{"formula": "10 µm wurtzite BN layer with a doping concentration of 2×10¹⁶ cm⁻³", "xc": "VASP (mBJ)", "VBR [V]": 5070, "E_max at breakdown [MV/cm]": 7.78, "e⁻ drift velocity at breakdown [10⁷ cm/s]": 1.14}
{"formula": "Ga4AsP3 region 1.5 µm thick with a doping level of 1 × 10¹⁵ cm⁻³", "xc": "diode avalanche simulation with ionisation coefficients from HSE06-matched PBE bands and PBE phonons", "VBR [V]": 67.6}
{"formula": "1.5 µm of Ga4As3P, doped to 1e15 cm⁻³", "xc": "VASP (PBE)", "VBR [V]": 42.7, "log₁₀ tunnelling current density at breakdown [A/cm²]": -3.07, "e⁻ drift velocity at breakdown [10⁷ cm/s]": 0.589, "field required for a hole-initiated impact ionization coefficient of 10⁴/cm [MV/cm]": 0.282}
{"formula": "10 µm wurtzite AlN layer with a doping concentration of 6×10¹⁶ cm⁻³", "xc": "PBE bands corrected to HSE06 with PBE electron-phonon scattering, in energy-diffusion and device equations", "VBR [V]": 2310, "E_max at breakdown [MV/cm]": 7.78}